Computed values

r2SCAN predicts that tetragonal ordered YMg0.5Zn0.5 in P4/mmm, No. 123 has a G of 31.6 GPa, an elastic modulus of 78.7 GPa, a lateral contraction ratio ν of 0.25, a density of 4.45 g/cm^3, a B of 52.0 GPa and a universal anisotropy index A^U of 1.6.
r2SCAN gives L12 Pt3Sn in Pm-3m (-1% biaxial strain in the (001) plane) (remark: without LO-TO splitting) a highest optical phonon frequency at Γ of 177 cm^-1.
r2SCAN predicts that monoclinic TlPaVO5 in C2/c, No. 15 has a convex hull distance ΔE_hull of 90 meV/atom, a cohesive energy Ec of 6.19 eV atom⁻¹, a density of 6.86 g/cm^3 and a formation energy E_f calculated with spin–orbit coupling (SOC) of -2.766 eV atom⁻¹.
r2SCAN predicts that CuMgO2 in I41/amd has a minimum Cu–O interatomic distance of 2.01 angstrom and a minimum Mg–O interatomic distance of 2.01 angstrom.
r2SCAN predicts that Ga3AlN2As2 in Pm (-2% biaxial strain in the (001) plane) has an a-axis lattice constant of 4.846 angstrom, a b lattice parameter of 3.521 angstrom, a length of lattice vector c of 7.396 angstrom, a density of 5.447 g/cm^3, a mean nearest-neighbor separation of 2.042 angstrom and a minimum distance from As to its nearest neighbors of 2.348 angstrom.
r²SCAN+rVV10 gives rhombohedral Tl2PbInBr6 in R3, No. 146 a minimum In–Br interatomic distance of 2.83 angstrom, a minimum Pb–Br interatomic distance of 2.97 angstrom and a minimum Tl–Br interatomic distance of 3.32 angstrom.
r²SCAN+rVV10 shifted to the HSE06 gap predicts that monoclinic CH3NH3SnBr3 in Pm, No. 6 has a refractive index at 589 nm for light polarized nearly perpendicular to the ab plane of 2.36, an index of refraction at 5° to the a-axis for a wavelength of 589 nm of 2.65 and a refractive index along the b axis at 589 nm of 2.68.
LDA predicts that orthorhombic K2CuI in Cmcm, No. 63 has a mean atomic volume of 35 Å³/atom.
r2SCAN predicts that tetragonal La2Cu2AsO2S in P4mm, No. 99 has a La 5d partial density of states at the Fermi level per eV per La atom of 0.043, a La 4f partial density of states at the Fermi level per eV per La atom of 0.018, a Cu 3d partial density of states at the Fermi level per eV per Cu atom of 0.23, an As 4s partial density of states at the Fermi level per eV per As atom of 0.014, an As 4p partial density of states at the Fermi level per eV per As atom of 0.70 and an O 2p partial density of states at the Fermi level per eV per O atom of 0.017.
r²SCAN with spin–orbit coupling predicts that monoclinic Ba2Sb2Se5 in P2_1, No. 4 has a magnitude of the valence-band spin splitting of 33 meV, a coefficient α of the SOC-induced valence-band spin splitting of 0.29 eV Å and a SOC-induced conduction-band spin splitting of 1 meV.
r2SCAN gives cubic Mg3Ni2Ga in Fd-3m, No. 227 a ΔEf of -0.3 eV atom⁻¹.
r²SCAN+rVV10 gives USnTe in P4/nmm a magnetic moment per atom of 0.0 μ_B/atom.
r2SCAN predicts that orthorhombic Y2P4O13 in C222_1, No. 20 has a ΔEf of -2.9 eV atom⁻¹.
HSE06 with spin–orbit coupling gives p-type conduction in triclinic potassium biselenite in P-1, No. 2 a S (600 K, doping 1e+18 cm⁻³) of 766 μV K⁻¹, a S (600 K, doping 1e+19 cm⁻³) of 568 μV K⁻¹, a S (600 K, doping 1e+20 cm⁻³) of 369 μV K⁻¹ and a S (600 K, doping 1e+21 cm⁻³) of 170 μV K⁻¹.
r2SCAN gives orthorhombic BaY2MgO5 in Immm, No. 71 a mean atoms-in-molecules (AIM) charge on Ba of 1.54 e, a mean atoms-in-molecules (AIM) charge on Y of 2.17 e, a mean atoms-in-molecules (AIM) charge on Mg of 1.74 e and a mean atoms-in-molecules (AIM) charge on O of -1.52 e.
r2SCAN gives Th4CN3 in R-3m a G of 89 GPa and an elastic modulus of 228 GPa.